Calculated properties

crystal	space group	functional	result	expt.
Gd2(CN2)3	R-3c	r²SCAN shifted to the HSE06 gap	refractive index at 589 nm (across c) 1.71; refractive index at 589 nm (along c) 2.28	-
PbTe (lead monotelluride)	I4/mmm	r²SCAN+rVV10 shifted to the HSE06 gap	refractive index at 589 nm (across c) 8.27; refractive index at 589 nm (along c) 4.57	PbTe (Fm-3m): refractive index = 5.48 (at 18520 nm), refractive index = 5.5 (at 10600 nm, 298 K)
C12H8N2O7S	Cc	r²SCAN+rVV10 shifted to the HSE06 gap	refractive index at 589 nm (at 17° from c) 1.73; refractive index at 589 nm (along b) 1.92; refractive index at 589 nm (at 22° from a) 1.96	-
Ba3FeUS6	R-3c	r²SCAN+rVV10 shifted to the HSE06 gap	refractive index at 589 nm (across c) 2.38; refractive index at 589 nm (along c) 2.69	-